Simulation summary

NaSrCoH6 (F-43m) by r2SCAN → volume 10.5 Å³ per atom
CsSb(PO4)2 (P-3), vacant Cs site by r2SCAN with HSE06 band edges (remark: further charges may be stable) → transition level above valence band (0/-1) 1.77 eV, transition level below conduction band (0/-1) 3.47 eV